Calculated properties

Calculations on the gallium–arsenic complex (Ga_{Si}–As_{Si}) in zinc-blende SiGe (atomically ordered alloy) with DFT-HSE06 (remark: As_Si–Ga_Si(0) can rearrange into a lower defect) yield a binding energy (energy cost of separating the pair) for EF at the VBM of 0.29 eV, a binding energy (energy cost of separating the pair) for EF at midgap of 0.29 eV, a binding energy (energy cost of separating the pair) for EF at the CBM of 0.29 eV and a binding energy (energy cost of separating the pair) for neutral defects of 1.39 eV.
With DFT-HSE06, we obtain for the vacancy–zirconium complex (V_{In}–Zr_{In}) in cubic In₂O₃ a binding energy (energy cost of separating the pair) for EF at the CBM of 1.53 eV and a binding energy (energy cost of separating the pair) for neutral defects of 1.25 eV.
Calculations on the copper–sulfur complex (Cuᵢ–S_{O}) in monoclinic HfO₂ with DFT-HSE06 (remark: the host may rearrange around S_O–Cu_i(+8); S_O–Cu_i(+8) may not be converged; S_O(+8) may not be converged; a level of S_O–Cu_i may be missing) yield a binding energy (energy cost of separating the pair) for Fermi level at the host's own trapped hole's level of -3.35 eV.
Calculations on the magnesium–carbon complex (Mg_{Al}–C_{N}) in 2H-AlN with PBE0 (remark: C_N–Mg_Al(+5) can rearrange into a lower defect; C_N–Mg_Al(+5) may not be converged; C_N(+5) may not be converged) yield a binding energy (energy cost of separating the pair) for C_{N}••••• + Mg_{Al}× -> (C_{N}–Mg_{Al})••••• of 2.90 eV.
Calculations on the gallium–calcium complex (Ga_{Al}–Ca_{Al}) in alpha-Al₂O₃ with DFT-HSE06 (remark: some electrons of Ca_Al–Ga_Al(-3) may be the host's own; some electrons of Ga_Al(-2) may be the host's own) yield a binding energy (energy cost of separating the pair) for EF at the CBM of -0.56 eV.